Formula & Space group & Functional & Result \\
\hline
Ti5Ga2P2 & Cmce & r2SCAN meta-GGA & ε$_{2}$ at 3 eV excluding the intraband (Drude) term 15; ε$_{2}$ at 5 eV excluding the intraband (Drude) term 11 \\
Cu-Zn compound CuZn$_{3}$ & #194 & r2SCAN meta-GGA & ε$_{2}$ at 0.5 eV excluding the intraband (Drude) term 6.5; ε$_{2}$ at 0.75 eV excluding the intraband (Drude) term 2.1; ε$_{2}$ at 1 eV excluding the intraband (Drude) term 1.1; ε$_{2}$ at 1.25 eV excluding the intraband (Drude) term 1.8; ε$_{2}$ at 1.5 eV excluding the intraband (Drude) term 4.1; ε$_{2}$ at 2 eV excluding the intraband (Drude) term 14 \\